Calculated properties

crystal, method, remark, result
amorphous Zr0.6Ba0.4O1.16N0.29/gallium nitride, r²SCAN with hybrid band edges, a learned potential made the glass, VBO (barrier for holes) -0.221 eV
"largely disordered AlCa gate electrode on amorphous alumina, with 4.5 O/nm² at the interface", r²SCAN with HSE06 band edges, a learned potential made the glass; doubtful, hole injection barrier 5.449 eV
Ni3Zn gate electrode on amorphous hafnium silicate, r²SCAN with HSE06 band edges, a learned potential made the glass; doubtful, hole injection barrier 4.43 eV
amorphous Ta0.8Hf0.2O2.4/gallium nitride, r²SCAN with hybrid band edges, a learned potential made the glass, VBO (barrier for holes) 1.30 eV
crystalline cadmium gate electrode on amorphous zirconia, r²SCAN with HSE06 band edges, a learned potential made the glass; doubtful, hole injection barrier 4.006 eV
thallium(0001)–1L-BiOI interface, r²SCAN+rVV10 with HSE06 band edges, "this method failed a lab check: a barrier's change between two contacts, against spectra", hole injection barrier 2.62 eV
amorphous HfxTi1−xO2 (x = 0.6)/gallium nitride, r²SCAN with hybrid band edges, a learned potential made the glass, VBO (barrier for holes) 0.921 eV
largely disordered Be3Al gate electrode on amorphous hafnium oxide, r²SCAN with HSE06 band edges, a learned potential made the glass; doubtful, hole injection barrier 4.325 eV
Ta3Ca gate electrode on amorphous hafnium oxide, r²SCAN with HSE06 band edges, a learned potential made the glass; doubtful, hole injection barrier 4.513 eV
amorphous Y0.7Si0.3O1.65 on GaN, r²SCAN with hybrid band edges, a learned potential made the glass, VBO (barrier for holes) 1.127 eV
WN on amorphous ZrO2, r²SCAN with HSE06 band edges, a learned potential made the glass; doubtful, hole injection barrier 3.81 eV
amorphous Si0.8Hf0.2O1.71N0.19/gallium nitride, r²SCAN with hybrid band edges, a learned potential made the glass, VBO (barrier for holes) 1.135 eV